Computed values

Calculations on CaLa2Se3(0001) (P-3m1) (terminated by a half-occupied layer of Ca over Se) with r2SCAN+rVV10 yield a tensile surface stress τ averaged over in-plane directions of -0.2 N/m.

With DFT (r2SCAN), we obtain for Tl6TeO6(01-12) (R-3) (terminated by TlO over Tl) a tensile surface stress τ averaged over in-plane directions of 0.0 N/m.

With r2SCAN+rVV10, we obtain for BaCaAg2As2(0001) (P-3m1) (terminated by a half-occupied layer of Ba over As) (remark: The ionisation energy lies outside the usual range, so it may be wrong) a tensile surface stress τ averaged over in-plane directions of 0.4 N/m.

Calculations on CuIn2AsTe2(0 0 1) (I-4m2) (terminated by a half-occupied layer of Cu over Te) with r2SCAN+rVV10 yield a tensile surface stress τ averaged over in-plane directions of 0.1 N/m.

With DFT (r2SCAN), we obtain for Ca5Zn2In(1 0 2) (I4/mcm) (terminated by CaZn over Ca) a tensile surface stress τ averaged over in-plane directions of 0.2 N/m.

With DFT (r2SCAN), we obtain for La6BiO12(21-34) (R-3) (terminated by 2 O over LaO) a tensile surface stress τ averaged over in-plane directions of 0.5 N/m.

Calculations on monoclinic Y2MoO6(1 1 0) (terminated by a half-occupied layer of O over O, O, Mo, 2 O, Y, a half-occupied layer of O and Y) with DFT (r2SCAN) yield a tensile surface stress τ averaged over in-plane directions of 0.7 N/m.

Calculations on Ag2BeSiTe4(1 1 0) (I-4) (terminated by a half-occupied layer of AgBe over Te) with r2SCAN+rVV10 yield a tensile surface stress τ averaged over in-plane directions of 0.1 N/m.

Calculations on layered perovskite NaLaTiO4(0 0 1) (terminated by Na over O) with DFT (r2SCAN) yield a tensile surface stress τ averaged over in-plane directions of 0.5 N/m.

Calculations on HfTi2N(1 0 0) (Cmmm) (terminated by HfTi2N over HfTi2N) with DFT (r2SCAN) yield a tensile surface stress τ averaged over in-plane directions of 2.6 N/m.

Calculations on MnWO3(0001) (R-3) (terminated by Mn over 3 O) with r2SCAN+U yield a tensile surface stress τ averaged over in-plane directions of -1.1 N/m.

With DFT (r2SCAN), we obtain for HfV2(0 0 1) (I4_122) (terminated by a half-occupied layer of V over Hf) a tensile surface stress τ averaged over in-plane directions of 2.1 N/m.